{"formula": "RhPd2Al3", "sg": "P4/mmm, no. 123", "xc": "DFT-r2SCAN", "small-sphere absorption in water over the 400–700 nm range [μm²/μm³]": 29, "small-sphere absorption in water over the 700–1350 nm range [μm²/μm³]": 5.1}
{"formula": "Cs4RbF6", "sg": "R-3c, no. 167", "xc": "DFT-r2SCAN", "Vzz(Rb) [×10²¹ V/m²]": -0.39, "rubidium electric field gradient (EFG) asymmetry parameter": 0.00, "Rb quadrupolar coupling constant CQ (absolute value) [MHz]": 1.25, "highest ν_NQR(Rb) [MHz]": 0.624, "Vzz(F) [×10²¹ V/m²]": 7.55, "fluorine electric field gradient (EFG) asymmetry parameter": 0.13}